Simulation summary

With DFT-r2SCAN, we obtain for InAl3N3Sb in Cm a unit cell volume (Z = 2) of 258.7 Å³. Calculations on NbWMoC3 in Amm2 with DFT-HSE06 yield a volume of the conventional unit cell (Z = 2) of 127.0 Å³ and a volume per atom of 10.58 Å³. With MACE-MPA-0 (machine-learned potential), we obtain for TiNb2TaC3 in R3m a cell volume (hexagonal axes) of 259.2 Å³ and a number of atoms in the cell of 21. Calculations on tetragonal tungsten disilicide in I4/mmm with DFT-PBEsol yield a unit cell volume of 80.16 Å³ and a number of formula units Z of 2. With r2SCANh, we obtain for sulvanite copper niobium sulfide a volume of the conventional unit cell of 166.2 Å³, a number of atoms in the cell of 8 and a volume per atom of 20.78 Å³. Calculations on Tl2Hg3S4 in C2/c with vdW-DF-cx yield a unit cell volume (Z = 4) of 902.9 Å³. With DFT-r2SCAN, we obtain for ScV4C5 in R-3m a volume of the conventional unit cell (hexagonal axes) of 284.4 Å³ and a number of atoms in the cell of 30. With PET-OMat-S (machine-learned potential), we obtain for CuNiSn8 in C222 a volume of the unit cell (20 atoms) of 482.9 Å³. Calculations on NaCa4B3N6 in Im-3m with DFT (LDA) yield a unit cell volume of 360.0 Å³ and a number of atoms in the cell of 28. Calculations on VMoN2 in P4/mmm with DFT-PBEsol yield a conventional cell volume of 37.02 Å³ and a number of atoms in the cell of 4. Calculations on AlBN2 in P-4m2 with DFT (LDA) yield a volume of the unit cell (Z = 2) of 62.90 Å³. Calculations on In3Al3Sb2As4 in P3m1 with DFT-HSE06 yield a volume of the conventional unit cell of 333.1 Å³ and a number of atoms in the cell of 12. With MACE-MPA-0 (machine-learned potential), we obtain for Pb6HgSe3Te4 in R3m a conventional cell volume (hexagonal axes, Z = 3) of 1787 Å³ and a volume per atom of 42.56 Å³. With DFT (LDA), we obtain for ordered Hf0.75Zr0.25N in Imm2 a unit cell volume of 179.9 Å³ and a number of atoms in the cell of 16. With r2SCAN+D3, we obtain for bcc barium metal a unit cell volume (2 atoms) of 126.4 Å³ and a volume per atom of 63.20 Å³. With DFT-r2SCAN, we obtain for Ti5Si2O in C2/c a volume of the unit cell (Z = 8) of 895.4 Å³. With r2SCAN+rVV10, we obtain for Mg2ZnS3 in Cc a unit cell volume of 514.3 Å³, a number of atoms in the cell of 24 and a volume per atom of 21.43 Å³. With PET-OMat-S (machine-learned potential), we obtain for SnSi2Ge3 in Cm a unit cell volume (Z = 2) of 292.2 Å³. Calculations on LaCuAl3 in I4mm with PET-MAD-S 1.6 (machine-learned potential) yield a conventional cell volume (10 atoms) of 195.4 Å³ and a volume per atom of 19.54 Å³. Calculations on galena (lead(II) sulfide) with rVV10 yield a unit-cell volume (Z = 4) of 219.1 Å³. With DFT-PBE, we obtain for ordered Mg0.8Hg0.2O in R-3m a volume of the unit cell (hexagonal axes, 30 atoms) of 319.2 Å³. Calculations on rhombohedral Lu6MoO12 in R-3 with DFT-r2SCAN yield a volume of the conventional unit cell (hexagonal axes) of 725.8 Å³ and a number of formula units Z of 3. Calculations on ZrP2O6H2 in P-3m1 with PET-OMat-S+D3(BJ) (machine-learned potential) yield a conventional cell volume of 138.7 Å³ and a number of formula units Z of 1. With DFT-HSE06, we obtain for Sc2RuAu in Fm-3m a conventional cell volume (Z = 4) of 283.7 Å³. With DFT-PBEsol, we obtain for MgFeTe2 in P3m1 a cell volume (12 atoms) of 355.1 Å³ and a volume per atom of 29.59 Å³. Calculations on SrAg2SiTe4 in I222 with DFT (LDA) yield a volume of the unit cell of 450.0 Å³ and a number of formula units Z of 2. Calculations on CsAuTeSe2 in C2/c with DFT-HSE06 yield a unit cell volume of 744.9 Å³ and a number of formula units Z of 4. Calculations on Ge3Sn in P3m1 with PET-OMAD-S (machine-learned potential) yield a cell volume of 205.2 Å³, a number of formula units Z of 2 and a volume per atom of 25.66 Å³. Calculations on Ba13LaAcSn13O42 in P1 with B3LYP yield a unit cell volume of 1039 Å³ and a number of atoms in the cell of 70. Calculations on NbNi4As2 in P42/mnm with DFT-r2SCAN yield a unit cell volume (Z = 2) of 177.7 Å³. Calculations on La3In4Ge in I4/mcm with PET-OMAD-S (machine-learned potential) yield a unit cell volume of 873.8 Å³ and a number of atoms in the cell of 32. Calculations on RhAl (rhodium aluminide) in P213 with DFT-r2SCAN yield a unit cell volume of 109.8 Å³ and a number of atoms in the cell of 8.